Simulation summary

r2SCAN+rVV10 predicts that NaNpCl6 (C2/m) has an opposite-spin valence band edge below the VBM of 0.89 eV and an absolute difference between majority- and minority-spin CBM energies of 0.75 eV.
r2SCAN+U gives LiTlNpCl6 (P-31c) an opposite-spin valence band edge below the VBM of 0.05 eV and an absolute difference between majority- and minority-spin CBM energies of 0.69 eV.
r2SCAN+U gives Cs2KMnF6 (I4/mmm) an opposite-spin valence band edge below the VBM of 2.10 eV and an absolute difference between majority- and minority-spin CBM energies of 2.06 eV.
r2SCAN+rVV10 predicts that FrCeS₂ (P6₃/mmc, no. 194) has an opposite-spin valence band edge below the VBM of 2.06 eV and an absolute difference between majority- and minority-spin CBM energies of 0.13 eV.
r2SCAN+U predicts that LiNiPdO4 (Imma) has an opposite-spin valence band edge below the VBM of 0.46 eV and an absolute difference between majority- and minority-spin CBM energies of 0.92 eV.
r2SCAN+rVV10 gives C₃H₇O₈Yb (P-1, no. 2) an opposite-spin valence band edge below the VBM of 0.26 eV and an absolute difference between majority- and minority-spin CBM energies of 4.12 eV.
r2SCAN+U gives BaCoV₂O₈ (P-3, no. 147) an opposite-spin valence band edge below the VBM of 0.11 eV and an absolute difference between majority- and minority-spin CBM energies of 0.34 eV.
r2SCAN+U gives Mg₂CoF₆ (R3, no. 146) an opposite-spin valence band edge below the VBM of 0.97 eV and an absolute difference between majority- and minority-spin CBM energies of 0.94 eV.
r2SCAN+U predicts that Mn3In2Sb3O14 (C2/m) has an opposite-spin valence band edge below the VBM of 0.45 eV and an absolute difference between majority- and minority-spin CBM energies of 0.01 eV.
r2SCAN+U gives CeMo2SbO9 (C2/c) an opposite-spin valence band edge below the VBM of 2.29 eV and an absolute difference between majority- and minority-spin CBM energies of 0.05 eV.
r2SCAN+rVV10 gives UCl₂F₂ (C2/m, no. 12) an opposite-spin valence band edge below the VBM of 2.19 eV and an absolute difference between majority- and minority-spin CBM energies of 0.61 eV.
r2SCAN+U gives Zn₂MnF₆ (R3, no. 146) an opposite-spin valence band edge below the VBM of 1.96 eV and an absolute difference between majority- and minority-spin CBM energies of 0.33 eV.
r2SCAN+U gives AgNiAlF₆ (P-31c, no. 163) an opposite-spin valence band edge below the VBM of 0.03 eV and an absolute difference between majority- and minority-spin CBM energies of 0.07 eV.
r2SCAN gives NaYbAs2O7 (C2) an opposite-spin valence band edge below the VBM of 0.56 eV and an absolute difference between majority- and minority-spin CBM energies of 2.85 eV.
r2SCAN+U+rVV10 predicts that CsCrGe2Cl8 (P-3) has an opposite-spin valence band edge below the VBM of 0.14 eV and an absolute difference between majority- and minority-spin CBM energies of 0.96 eV.
r2SCAN+U predicts that CaNi₂O₄ (P2/c, no. 13) has an opposite-spin valence band edge below the VBM of 0.09 eV and an absolute difference between majority- and minority-spin CBM energies of 0.26 eV.